[DFT-PBEsol] CoPt (space group P4/nmm, No. 129), lattice fixed to that of RuPt: magnetic moment = 1.08 μ_B/atom [expt.: unstrained CoPt (CuAu type, P4/mmm): saturation moment per atom 1 μB (0 K, ordered state)]
[DFT (r2SCAN)] Ir3Si (space group I4/mcm): magnetic moment = 0.00 μ_B/atom
[DFT (r2SCAN)] TiSi2O6 (space group P43212, No. 96): magnetic moment = 0.00 μ_B/atom
[MVS] MgMnSe2 (space group P4/mmm, No. 123), 3/3 superlattice (remark: not the ground state): magnetic moment = 1.25 μ_B/atom
[r2SCAN+rVV10] Y2NiSnSe6 (space group P21/m): magnetic moment = 0.00 μ_B/atom
[MS2] chromium(II) orthosilicate (space group Fddd, No. 70) (remark: in its own antiferromagnetic order): magnetic moment = 0.00 μ_B/atom
[DFT (r2SCAN)] Y2MgRu2 (space group Immm): magnetic moment = 0.00 μ_B/atom
[DFT (r2SCAN)] strontium nitride fluoride (space group R-3m, No. 166): magnetic moment = 0.00 μ_B/atom
[DFT-PBEsol] RbLiIrCl6 (space group P312, No. 149): magnetic moment = 0.11 μ_B/atom
[DFT (r2SCAN)] CsTi2TaS6 (space group P-6c2, No. 188): magnetic moment = 0.00 μ_B/atom
[AM05] MoNi3Cu4 (space group P-4m2, No. 115): magnetic moment = 0.08 μ_B/atom
[DFT-PBEsol] AgMnTiS4 (space group Imma, No. 74), +1.5% (001) biaxial strain: magnetic moment = 0.00 μ_B/atom